Simulation summary

ZnCl2 (Pna21); r²SCAN+rVV10; average QTAIM charge of Zn: 1.18 e; average QTAIM charge of Cl: -0.59 e
cubic PaScBa₂O₆ (#225); r²SCAN; principal EFG component Vzz at the Ba site: 0.00 ×10²¹ V/m²; principal EFG component Vzz at the Sc site: 0.00 ×10²¹ V/m²; principal EFG component Vzz at the Pa site: 0.00 ×10²¹ V/m²; principal EFG component Vzz at the O site: -1.52 ×10²¹ V/m²; O quadrupolar asymmetry parameter ηQ: 0.00; magnitude of CQ(O): 0.941 MHz